DFT results

We ran r²SCAN+rVV10 on monoclinic C₉H₂₁Bi (Pc) and found that its distance to the next valence band is 0.00 eV. When Ti4SnC3 (P63/mmc) is calculated with DFT (r2SCAN), the field gradient Vzz (Sn) is -28.5 ×10²¹ V/m² and the field gradient's asymmetry (Sn) is 0.00. When rhombohedral BiSr₄O₆ (R3̄c) is calculated with DFT (r2SCAN), the rms displacement along one axis at 0 K (Sr) is 0.042 Å, the rms displacement along one axis at 0 K (Bi) is 0.029 Å and the rms displacement along one axis at 0 K (O) is 0.068 Å. When hexagonal RhHf₆Sb₂ (P6̄2m) is calculated with DFT (r2SCAN), the unscreened plasma energy of free electrons is 3.49 eV, the least unscreened plasma energy over polarisations is 1.82 eV, the lowest plasmon is 18.07 eV, the plasmonic quality −ε1/ε2 at 633 nm is 0.06, the sunlight absorbed by an opaque piece is 44 % and the daylight through a 10 nm film is 23 %. We ran hybrid DFT (HSE06) on monoclinic Co₇CuAs₁₆O₄₈ (C2/m) (remark: the magnetic order is undecided) and found that its largest atomic moment is 2.69 μB, its magnetisation is 0.03 T and its lead of parallel spins over the best other order is -5 meV per magnetic atom. When Ag(111) in contact with LiCl(110) (rock salt type) is calculated with r²SCAN+rVV10 with HSE06 band edges, the electron barrier is 3.99 eV. We ran DFT (r2SCAN) on rhombohedral NiAgS₂ (R3̄m) and found that its mean Bader basin volume (Ag) is 22.8 Å³, its mean Bader basin volume (Ni) is 9.3 Å³ and its mean Bader basin volume (S) is 19.5 Å³. We ran r²SCAN + SOC on electrons in SrSiN2 (P21/c) and found that its highest power factor over relaxation time (with a coefficient of at least 100 microvolt per K, 300 K) is 3.3 ×10¹⁰ W/(m K² s). We ran DFT (r2SCAN) on hexagonal Sn₃La₅Se (P6₃/mcm) and found that its magnetisation is 0.039 T and its spin polarisation at Fermi level is 76 %. When tetragonal CdZnCuMgSe₄ (I4̄) (at a pressure of 6 GPa) is calculated with DFT (r2SCAN), the volume is 22 Å³ per atom. When trigonal MoNbSi₂C₄ (P3m1) (at a pressure of 4 GPa) is calculated with DFT (r2SCAN), the volume is 12 Å³ per atom. We ran DFT (r2SCAN) on monoclinic Sn₂Au₂Ca₃ (C2/m) and found that its permittivity at 633 nm (ε1) is 5.5 and its permittivity at 633 nm (ε2) is 19. When monoclinic MgNa₂O₂ (P2₁/c) is calculated with DFT (r2SCAN), the electrons per atom (filled shells, O 2p) is 5.5 and the band centre from the valence band top (filled shells, O 2p) is -1.02 eV. We ran GW (G₀W₀@r²SCAN) on triclinic Pt₂SnZrSe₈ (P1) and found that its calculated band gap is 1.2 eV. We ran DFT (PBEsol) on KIrTe2 (P63/mmc) (remark: doubtful: two programs disagree under PBEsol) and found that its formation energy is -0.5 eV per atom. When orthorhombic SnCu₂Tl₂S₄ (Ibam) is calculated with DFT (r2SCAN), the electron density of states mass is 0.39 m_e, the effective density of conduction states at 300 K is 6.2e+18 per cm³, the distance to the next conduction band is 1.20 eV, the hole mass is 0.81 m_e, the hole density of states mass is 1.6 m_e and the effective density of valence states at 300 K is 5e+19 per cm³.